When tetragonal dihafnium silicide [I4/mcm] is calculated with r2SCAN, the hydrogen adsorption energy calculated with the r²SCAN functional is -1.11 eV. When Rb2Se2O7 [P1] is calculated with r2SCAN, the mean atomic volume is 19.0 Å³ per atom. We ran r2SCAN on tetragonal Au2 Mn1 Pd1 [I4̄m2] and found that its ΔHf is -0.34 eV per atom. When orthorhombic Cd1 Pb1 Rb2 [Cmcm] (on the lattice of Cs2CdPb) is calculated with HSE06, the theoretical bandgap is 0.29 eV. We ran r2SCAN on tetragonal As1 Fe8 [I4/mmm] and found that its local magnetic moment on As is -0.03 μ_B. When TiIrPdZn [I-4m2] is calculated with r2SCAN, the interband ε2 at 0.5 eV is 24, the interband ε2 at 0.75 eV is 28, the interband ε2 at 1 eV is 24, the interband ε2 at 1.25 eV is 23, the interband ε2 at 1.5 eV is 24 and the interband ε2 at 2 eV is 25. When Cs2Al2N2S [C2/m] is calculated with mBJ (remark: doubtful), the mh* (harmonic average over directions) is 1.106 m_0. When triclinic Cr2 Li2 Mn1 O24 P6 Ti2 [P1̄] is calculated with r²SCAN+U, the saturation magnetisation μ_0M_s is 0.026 T. When triclinic C₁₄H₁₁EuN₂O₁₁ [P1̄] is calculated with r²SCAN+rVV10, the magnetic moment per atom is 0.15 μB per atom. We ran PBEsol on monoclinic Lu1 Nb2 O8 Y1 [C2] (remark: doubtful) and found that its me* is 1.47 m_0. We ran r2SCAN on orthorhombic Bi1 Lu1 O7 Ru2 [Imma] and found that its unsigned on-site spin magnetic moment (Ru, w/ SOC) is 1.06 μ_B. We ran r2SCAN on NbNiSb [Pnma] and found that its volume-specific absorption cross-section σ_abs/V of a small sphere in H₂O (400–700 nm) is 12 μm²/μm³ and its volume-specific absorption cross-section σ_abs/V of a small sphere in H₂O (700–1350 nm) is 4.8 μm²/μm³. When triclinic As3 Hg1 P1 Si2 Zn1 [P1] is calculated with r²SCANh, the ε(0) is 13.8. When orthorhombic K3 Re1 S4 [Cmc2₁] is calculated with r²SCAN+rVV10, the E_above_hull is 27 meV atom⁻¹, the cohesive energy per atom is 3.91 eV per atom, the density is 3.25 g/cm3 and the DFT+SOC formation energy is -1.021 eV per atom. We ran r2SCAN on tetragonal Ga2 Mg1 Nb1 [P4/mmm] and found that its elastic stiffness constant C11 is 170 GPa, its elastic stiffness constant C12 is 67.8 GPa, its elastic stiffness constant C13 is 80.6 GPa, its elastic stiffness constant C33 is 190 GPa, its elastic stiffness constant C44 is 74.6 GPa and its elastic stiffness constant C66 is 69.5 GPa. We ran r²SCAN+U+rVV10 shifted to the HSE06 gap on cubic Cl6 Cs2 Mo1 Tl1 [Fm3̄m] and found that its absorption threshold for vertical transitions at α = 10 μm⁻¹ is 3.81 eV, its optical absorption coefficient for vertical transitions at a wavelength of 589 nm is 0.00 per μm and its maximum theoretical PV efficiency for a 0.5-micrometer-thick absorber (direct absorption only) is 0.5 %.